Calculated properties

We ran MACE-MPA-0 (machine-learned potential) on Sr2NiCuAs2 [P-6m2] and found that its modulus of rigidity (Hill average) is 38.36 GPa, its E_VRH is 94.79 GPa, its elastic constant C11 is 129.8 GPa, its elastic constant C12 is 41.64 GPa, its elastic constant C13 is 28.25 GPa and its elastic constant C33 is 92.52 GPa.
We ran PET-MAD-S 1.6 (machine-learned potential) on AsBiIn₃P [Imm2] and found that its modulus of rigidity (Hill average) is 23.28 GPa, its E_VRH is 60.55 GPa, its Hill-averaged Poisson ratio is 0.301, its polycrystalline P-wave velocity is 3.691 km s⁻¹, its polycrystalline transverse sound velocity is 1.971 km s⁻¹ and its Debye temperature from elastic constants is 209.9 K.
When ordered In₀.₅Al₀.₅P₀.₅Sb₀.₅ [P3m1] is calculated with PET-OMat-S (machine-learned potential), the modulus of rigidity (Hill average) is 21.40 GPa, the E_VRH is 55.96 GPa, the elastic constant C11 is 71.76 GPa, the elastic constant C12 is 32.12 GPa, the elastic constant C13 is 32.84 GPa and the elastic constant C33 is 102.7 GPa.
When MgPbSn₂Te₄ [P2/m] (at the lattice parameters of MgSn₂CdTe₄) is calculated with BEEF-vdW, the modulus of rigidity (Hill average) is 25.25 GPa, the E_VRH is 64.37 GPa, the Hill-averaged Poisson ratio is 0.275, the polycrystalline P-wave velocity is 3.542 km s⁻¹, the polycrystalline transverse sound velocity is 1.974 km s⁻¹ and the Debye temperature from elastic constants is 207.5 K.
We ran PET-OMat-S (machine-learned potential) on CuIn₂Ni₂Pd [Cmmm] and found that its modulus of rigidity (Hill average) is 35.15 GPa, its E_VRH is 94.74 GPa, its Hill-averaged Poisson ratio is 0.348, its polycrystalline P-wave velocity is 4.290 km s⁻¹, its polycrystalline transverse sound velocity is 2.073 km s⁻¹ and its Debye temperature from elastic constants is 267.2 K.
When ordered Mg₀.₂₅Hg₀.₇₅S₀.₂₅Se₀.₇₅ [P3m1] is calculated with r2SCAN, the modulus of rigidity (Hill average) is 14.02 GPa, the E_VRH is 38.52 GPa, the elastic constant C11 is 71.18 GPa, the elastic constant C12 is 44.63 GPa and the elastic constant C13 is 36.34 GPa.
When BiF₆Rb₃ [R3] is calculated with PBEsol, the modulus of rigidity (Hill average) is 9.21 GPa, the E_VRH is 24.51 GPa, the elastic constant C11 is 45.69 GPa, the elastic constant C12 is 26.41 GPa, the elastic constant C13 is 17.30 GPa and the elastic constant C33 is 23.27 GPa.
We ran PET-MAD-S 1.6 (machine-learned potential) on Ge3Sn3Se2Te4 [C2/m] and found that its modulus of rigidity (Hill average) is 21.06 GPa, its E_VRH is 50.15 GPa, its Hill-averaged Poisson ratio is 0.191, its polycrystalline P-wave velocity is 3.042 km s⁻¹, its polycrystalline transverse sound velocity is 1.881 km s⁻¹ and its Debye temperature from elastic constants is 201.3 K.
When AuFe₄Zr [F-43m] is calculated with EAM (force field), the modulus of rigidity (Hill average) is 83.93 GPa, the E_VRH is 222.0 GPa, the elastic constant C11 is 305.2 GPa, the elastic constant C12 is 160.0 GPa, the elastic constant C44 is 92.47 GPa and the Hill-averaged Poisson ratio is 0.323.
We ran BEEF-vdW on RbInO2 [R-3m] and found that its modulus of rigidity (Hill average) is 42.84 GPa, its E_VRH is 109.0 GPa, its elastic constant C11 is 151.4 GPa, its elastic constant C12 is 62.44 GPa and its elastic constant C13 is 34.97 GPa.
When BaPt [R-3m] is calculated with HSE06, the modulus of rigidity (Hill average) is 5.45 GPa, the E_VRH is 15.01 GPa, the elastic constant C11 is 51.96 GPa, the elastic constant C12 is 37.34 GPa, the elastic constant C13 is 3.71 GPa and the elastic constant C33 is 22.92 GPa.
We ran EAM (force field) on Mg₃Pd₁₂W [P4/mmm] and found that its modulus of rigidity (Hill average) is 30.00 GPa, its E_VRH is 83.54 GPa, its elastic constant C11 is 148.9 GPa, its elastic constant C12 is 118.1 GPa, its elastic constant C13 is 120.8 GPa and its elastic constant C33 is 147.5 GPa.
We ran MACE-MPA-0 (machine-learned potential) on Fe₂Ta₄TiV [P4/mmm] and found that its modulus of rigidity (Hill average) is 69.51 GPa, its E_VRH is 188.1 GPa, its elastic constant C11 is 317.6 GPa, its elastic constant C12 is 153.1 GPa, its elastic constant C13 is 162.9 GPa and its elastic constant C33 is 333.9 GPa.
We ran PBEsol on CaO₈P₂Zr [C2/m] and found that its modulus of rigidity (Hill average) is 44.79 GPa, its E_VRH is 109.8 GPa, its Hill-averaged Poisson ratio is 0.226, its polycrystalline P-wave velocity is 6.118 km s⁻¹ and its polycrystalline transverse sound velocity is 3.642 km s⁻¹.
When CHf₂S [R-3m] is calculated with PET-MAD-S 1.6 (machine-learned potential), the modulus of rigidity (Hill average) is 116.6 GPa, the E_VRH is 283.8 GPa, the elastic constant C11 is 331.3 GPa, the elastic constant C12 is 82.56 GPa, the elastic constant C13 is 91.96 GPa and the elastic constant C33 is 307.8 GPa.
We ran SevenNet-0 (machine-learned potential) on Nb₂Ta₃V [R-3m] and found that its modulus of rigidity (Hill average) is 37.69 GPa, its E_VRH is 104.6 GPa, its maximum phonon frequency at Γ (simulation cell) is 196.9 1/cm, its ΔE_mix vs. Fd-3m NbV₂ and Fd-3m NbTa₂ is 11.94 meV atom⁻¹, its Hill-averaged Poisson ratio is 0.388 and its polycrystalline P-wave velocity is 4.147 km s⁻¹.
We ran PET-OMat-S (machine-learned potential) on WCo2B4 [Immm] and found that its modulus of rigidity (Hill average) is 162.2 GPa, its E_VRH is 415.2 GPa, its Hill-averaged Poisson ratio is 0.280, its polycrystalline P-wave velocity is 7.323 km s⁻¹, its polycrystalline transverse sound velocity is 4.050 km s⁻¹ and its Debye temperature from elastic constants is 664.3 K.
When MgRhRuZr [P-43m] is calculated with PET-MAD-S 1.6 (machine-learned potential), the modulus of rigidity (Hill average) is 72.74 GPa, the E_VRH is 184.8 GPa, the maximum phonon frequency at Γ (simulation cell) is 306.6 1/cm, the total energy with respect to the F-43m-ordered phase is 31.53 meV atom⁻¹, the Hill-averaged Poisson ratio is 0.270 and the polycrystalline P-wave velocity is 5.297 km s⁻¹.
We ran SevenNet-0 (machine-learned potential) on OPbTi₃ [Pm-3m] and found that its modulus of rigidity (Hill average) is 47.21 GPa, its E_VRH is 130.6 GPa, its elastic constant C11 is 230.0 GPa, its elastic constant C12 is 164.4 GPa, its elastic constant C44 is 60.25 GPa and its Hill-averaged Poisson ratio is 0.383.
When wurtzite InP is calculated with r2SCAN, the modulus of rigidity (Hill average) is 34.25 GPa, the E_VRH is 88.00 GPa, the elastic constant C11 is 117.5 GPa, the elastic constant C12 is 49.01 GPa and the elastic constant C13 is 35.75 GPa. When InP (F-43m) is measured, the shear modulus is 34 GPa and the Young's modulus is 89 GPa.
We ran PET-OMAD-S (machine-learned potential) on Ir₂Pt [P-3m1] and found that its modulus of rigidity (Hill average) is 170.2 GPa, its E_VRH is 433.3 GPa, its elastic constant C11 is 579.4 GPa, its elastic constant C12 is 208.4 GPa, its elastic constant C13 is 176.9 GPa and its elastic constant C33 is 580.5 GPa.
We ran PET-OMAD-S (machine-learned potential) on HfMoN₂ [Pmma] and found that its modulus of rigidity (Hill average) is 153.0 GPa, its E_VRH is 389.5 GPa, its Hill-averaged Poisson ratio is 0.273, its polycrystalline P-wave velocity is 6.421 km s⁻¹, its polycrystalline transverse sound velocity is 3.586 km s⁻¹ and its Debye temperature from elastic constants is 541.9 K.
We ran Stillinger-Weber (force field) on HgCd4SSe4 [R3m] and found that its modulus of rigidity (Hill average) is 29.89 GPa, its E_VRH is 75.85 GPa, its elastic constant C11 is 97.53 GPa, its elastic constant C12 is 34.63 GPa, its elastic constant C13 is 31.61 GPa and its elastic constant C33 is 100.9 GPa.
When FeH₆Sr₂ [Fm-3m] is calculated with PBEsol, the modulus of rigidity (Hill average) is 35.16 GPa, the E_VRH is 86.82 GPa, the elastic constant C11 is 113.8 GPa, the elastic constant C12 is 24.94 GPa and the elastic constant C44 is 30.04 GPa.